Computed values

formula  space group  case  functional  remark  E_vac − E_VBM [eV]  lab value
monoclinic ruthenium tetraphosphide  -  (001) slab, terminated by 2 P over P, from the bulk band edges  r2SCAN  -  5.6  -
Sn3WO6  C2/c, No. 15  (100) slab, terminated by 0.5 Sn (out of Sn2O) over half a layer of O, half a layer of O, O, Sn1.5O (out of Sn2O) and SnW, from the bulk band edges  r2SCAN+rVV10  -  5.5  -
In2AlN3  I-4m2, No. 119  (100) slab, 5.1 Å film  HSE12  -  5.8  -
Ca2(C2O4)Cl2·2H2O  C2/m, No. 12  (110) slab, terminated by Ca over OH, from the bulk band edges  r2SCAN  -  6.6  -
Ba2InAlO5  P63/mmc, No. 194  (0001) slab, terminated by half a layer of BaO over Al, from the bulk band edges  r2SCAN  -  4.4  -
Hg5Se4S  P3m1, No. 156  (11-20) slab  r2SCAN+rVV10  -  5.4  -
barium molybdate (BaMoO4)  I41/amd, No. 141  (110) slab, terminated by 2 O over BaMo, from the bulk band edges  r2SCAN  -  7.7  -
gallium selenide (GaSe)  P21/c, No. 14  (010) slab  r2SCAN+rVV10  -  5.8  GaSe (phase not stated): surface ionisation energy 5.4 eV
Ti2Pt2GaSb  I-42d, No. 122  (001) slab, terminated by Ti2GaSb over 2 Pt, from the bulk band edges  HSE06  -  4.7  -
orthorhombic Sr2Si  Pnma  (001) surface  r2SCAN  -  2.5  -
yttrium scandate (YScO3)  P63/mmc, No. 194  (10-11) slab, terminated by half a layer of Y over 2 O, from the bulk band edges  r2SCAN  -  4.9  -
pseudowollastonite (calcium metasilicate)  C2/c, No. 15  (010) slab, terminated by 2 O over 2 Si, 4 O, 4 Ca, 4 O, 2 Si, 2 O and Ca4Si2O10, from the bulk band edges  HSE06  -  7.4  -
In2AlNP2  Imm2, No. 44  (010) slab, 7.9 Å film  LDA  -  4.6  -
Cd3Zn2S3Se2  Imm2, No. 44  (100) slab, 4.0 Å film  r2SCAN+rVV10  -  5.9  -
cubic perovskite SZO  -  (100) slab, terminated by ZrO2 over SrO, from the bulk band edges  r2SCAN  -  5.0  -
Cu2HgGeS2Se2  Fmm2, No. 42  (110) slab, 11.2 Å film  HSE12  -  5.8  -
alpha-molybdenum(VI) oxide  -  (010) slab  r2SCAN+U  -  8.8  MoO3 (Pnma): surface ionisation energy 9.5 eV
KGeNO  Pca21  (100) surface, 14.4 Å film  PBEsol  -  4.8  -
NaBa4Sb3O12  Im-3m, No. 229  (310) slab, terminated by O (out of 3 O) over O, from the bulk band edges  HSE06  -  6.4  -
Ge2SeS3  Cm, No. 8  (20-1) slab, terminated by S over S and 2 Ge, from the bulk band edges  r2SCAN+rVV10  -  6.5  -
SrCaF4  R-3m, No. 166  (0001) slab, terminated by F over Ca, from the bulk band edges  HSE06  -  9.5  -
MnMoTeO6  P21212, No. 18  (001) slab, terminated by 2 O over Mo, from the bulk band edges  HSE06  -  7.9  -
SrCa2N2  P-3m1, No. 164  (0001) slab  r2SCAN  -  2.1  -
YFBr2  Immm, No. 71  free-standing 2D crystal, 3 layers  HSEsol  -  8.3  -
CaHg2ZnTe4  I-42m, No. 121  (001) slab  r2SCAN+rVV10  -  5.6  -
LiErSe2  R-3m, No. 166  (10-17) slab, terminated by half a layer of Li over Se, from the bulk band edges  HSE06  4f levels left out  5.5  -
Ba2CrNbO6  P63/mmc, No. 194  (11-22) slab, terminated by O (out of BaO3) over half a layer of BaO, O, Nb, BaO2 (out of BaO3), Cr, BaO3, Cr, BaO3, Nb, O, BaO, O, Nb, BaO3 and Cr, from the bulk band edges  HSE06  -  5.5  -
HfTiPt2Se8  C2  sheet, 1 layer  TASK  doubtful: the result may have an error that comes from the set-up or the analysis  5.7  -
LiMo3O4(PO4)3  P-1, No. 2  (001) slab, terminated by O over O, from the bulk band edges  r2SCAN+U  -  8.5  -
Sr3CaGe8  R32, No. 155  (10-14) slab  r2SCAN  -  3.6  -
NaNbS2  P63/mmc, No. 194  (10-14) slab, terminated by S over S, from the bulk band edges  r2SCAN  -  3.4  -
Al2SiSe  I-42d, No. 122  (110) slab  r2SCAN  -  5.3  -